Calculated properties

Nb3SiTe6 (Pnma, orthorhombic) / r2SCAN+rVV10 / work of adhesion to MgO(001) by r2SCAN+rVV10 0.39 J/m² / energy of the interface with MgO(001) by r2SCAN+rVV10 1.06 J/m²
CaSr2BaO4 (Cmmm, orthorhombic) / DFT (r2SCAN) / lattice constant a 7.332 Å / lattice constant b 10.34 Å / lattice constant c 3.641 Å / density 5.016 g/cm³ / mean distance to the nearest neighbour 2.533 Å / shortest distance from Ba to its first shell of neighbours 2.685 Å
CTe2 (Pbcn, orthorhombic), -1.6% biaxial strain in the (001) plane / HSE06+D3 / calculated band gap 1.43 eV
Pt2ZrScLa2 (Ibam, orthorhombic) / DFT (r2SCAN) / states at the Fermi level per eV per atom of its element (La 5d) 1.06 / states at the Fermi level per eV per atom of its element (La 4f) 0.095 / states at the Fermi level per eV per atom of its element (Sc 3d) 0.77 / states at the Fermi level per eV per atom of its element (Zr 4d) 0.82 / states at the Fermi level per eV per atom of its element (Pt 5d) 0.13
HfPdPt (P-3m1) / DFT (r2SCAN) / states at the Fermi level per eV per atom of its element (Hf 5d) 0.73 / states at the Fermi level per eV per atom of its element (Pd 4d) 0.28 / states at the Fermi level per eV per atom of its element (Pt 5d) 0.14
Pt3Pd2Cu (P-3m1), (10-10) surface, 7.1 Å film / DFT-PBEsol / work function 5.39 eV
ScTeO3F (Pnna, orthorhombic), at 300 K / DFT (r2SCAN) / frequency below which heat is carried (50%) 67 cm-1 / frequency below which heat is carried (90%) 331 cm-1
AcRbS2 (R-3m, rhombohedral) / r2SCAN+rVV10 / formation energy -2.18 eV per atom
Sc3N2 (R-3m, rhombohedral) / DFT (r2SCAN) / unscreened plasma energy of free electrons 2.83 eV / least unscreened plasma energy over polarisations 2.04 eV / lowest plasmon 13.46 eV / interband onset 0.42 eV / sunlight absorbed by an opaque piece 59 % / daylight through a 10 nm film 55 %
V2BiInO8 (P2/c, monoclinic), 2 + 2 superlattice / DFT (r2SCAN) / volume 11.8 Å³ per atom
Ti3NbN4 (P-3m1) / r2SCAN with the coupling to phonons / Sommerfeld coefficient γ in r2SCAN, with any correction for spin-orbit coupling 8.55 mJ/(mol K²)
Be3Os (I4/mmm, tetragonal) / DFT (r2SCAN) / energy above hull 8 meV/atom / cohesive energy 5.20 eV/atom / density 9.54 g/cm³ / formation energy with spin-orbit coupling -0.316 eV/atom
Mn0.5Al0.5B2 (P6/mmm, hexagonal), randomly substituted solid solution / DFT (r2SCAN) / volume 8.3 Å³ per atom
Ge4Te3Se (Pm-3m) / DFT-PBEsol (remark: without LO-TO splitting) / highest zone-center phonon frequency 102 cm⁻¹
amorphous Al79Ti14La7 oxide / r2SCAN+rVV10 (remark: a learned potential made the glass) / electronic dielectric constant 3.29 / static dielectric constant 12.1
Mo3W2V3 (Immm, orthorhombic) / DFT (r2SCAN) / reflectance (450 nm) 58 % / reflectance (550 nm) 57 % / reflectance (633 nm) 60 % / reflectance (650 nm) 60 %
Zr9CoPd9Pb8Bi (P31m), double counting: fixed, bands: r2scan, kelvin: 600 / r2SCAN+DMFT at 600 K with a fixed double counting / magnetic ions' share of the states at the poorer edge of the gap by DMFT, taken as 0 if there is no gap or a wide band sets it 0.00 %
NiVSi (Pnma, orthorhombic) / DFT (r2SCAN) / field gradient Vzz (V) -1.41 ×10²¹ V/m² / field gradient's asymmetry (V) 0.70 / quadrupole coupling size (V) 1.77 MHz / highest NQR line (V) 0.359 MHz / field gradient Vzz (Ni) 0.93 ×10²¹ V/m² / field gradient's asymmetry (Ni) 0.57
layered perovskite Ti3La2Na2O10, p-type conduction / r2SCAN + SOC / highest power factor over relaxation time (300 K) 30 ×10¹⁰ W/(m K² s) / highest power factor over relaxation time (600 K) 42 ×10¹⁰ W/(m K² s) / highest power factor over relaxation time (900 K) 48 ×10¹⁰ W/(m K² s)
Al8Ir4V3 (Pm-3m, cubic) / DFT (r2SCAN) / electrons per atom (filled shells, V 3d) 4.1 / band centre from the Fermi level (filled shells, V 3d) -1.42 eV / electrons per atom (filled shells, Ir 5d) 8.2 / band centre from the Fermi level (filled shells, Ir 5d) -3.09 eV / electrons per atom (filled shells, Al 3p) 2.2 / band centre from the Fermi level (filled shells, Al 3p) -3.81 eV
VZrP (P4/nmm, tetragonal) / DFT (r2SCAN) / mean Bader charge (Zr) 1.32 e / mean Bader charge (V) 0.63 e / mean Bader charge (P) -1.95 e
UPdRbS3 (Cmcm, orthorhombic) / r2SCAN+rVV10 / mean electron effective mass 6.90 electron masses
(10-11) Fe3MnSi4 surface (R3, rhombohedral), outermost layer FeSi, subsurface Si / DFT (r2SCAN) / work function 4.53 eV
Bi2La4SbN2 (C2/m, monoclinic) / r2SCAN+rVV10 / quadrupole coupling size (Sb) 746 MHz / highest NQR line (Sb) 224 MHz / field gradient Vzz (N) -1.32 ×10²¹ V/m² / field gradient's asymmetry (N) 0.42 / quadrupole coupling size (N) 0.653 MHz / highest NQR line (N) 0.558 MHz
tetragonal VSmO4 (I4_1/amd, tetragonal), at 300 K / DFT (r2SCAN) / frequency below which heat is carried in 100 nm grains (50%) 73 cm-1 / frequency below which heat is carried in 100 nm grains (90%) 259 cm-1
BaCl2·H2O (Pnma, orthorhombic), V_H defect, site 4c at 0.08 0.25 0.66, in the growth that favours it most / r2SCAN with HSE06 band edges / formation energy with Fermi level in mid gap 0.40 eV
FeGd2C2 (C2/m, monoclinic) / DFT (r2SCAN) / nearest neighbours (Fe–C) 1.87 Å / nearest neighbours (Gd–C) 2.40 Å
(0001) Ge2TeSe surface (R-3m, rhombohedral), outermost layer a half-occupied layer of Ge, subsurface Te, from the bulk band edges / hybrid DFT (HSE06) / surface ionization energy 4.33 eV
HgEuCsSe3 (Cmcm, orthorhombic) / r2SCAN+rVV10 / net magnetic moment 0.00 μB per atom
Ra4RbO5 (C2/m, monoclinic) / DFT (r2SCAN) / plasma frequency 1.51 eV / rms Fermi velocity 2.38 ×10⁵ m/s / resistivity times mean free path 60.3 ×10⁻¹⁶ Ω m² / lowest plasma frequency 0.45 eV / highest plasma frequency 2.50 eV / resistivity times mean free path along best axis 23.4 ×10⁻¹⁶ Ω m²
MnF3 (P-1, triclinic) / r2SCAN+U / shear modulus 20.3 GPa / Young's modulus 48.1 GPa / Poisson ratio 0.19 / density 3.58 g/cm³ / hydrostatic bulk modulus 24.0 GPa / universal anisotropy index 3.7 [measured: density = 3.66 g/cm³ (triclinic, distorted rhombohedral, powder, X-ray diffraction)]
HfMgBa2S5 (Cmc2_1, orthorhombic) / r2SCAN+rVV10 / gap slope with pressure -75.3 meV/GPa / calculated gap slope with log volume 3.56 eV / calculated least direct gap slope with log volume 3.14 eV / hydrostatic bulk modulus 47.2 GPa